Simulation summary

GaIrNb₆ (Pm3̄)
functional: r2SCAN
elastic constant (C11): 370 GPa
elastic constant (C12): 120 GPa
elastic constant (C44): 75.6 GPa